Calculated properties

formula; symmetry; functional; result
hexagonal close-packed magnesium; -; r²SCAN; "plasma energy 7.4 eV; root mean square Fermi speed 1.12 ×10⁶ m/s; coupling weighted logarithmic mean phonon energy 21 meV; coupling weighted root mean square phonon energy 24 meV; lambda times mean square phonon energy 130 meV²; phonon energy below which half of lambda lies 25 meV"
orthorhombic Ca2 Ni2 Rh1; Immm, No. 71; r²SCAN; "plasma energy (a) 4.3 eV; plasma energy (b) 3.9 eV; plasma energy (c) 1.6 eV"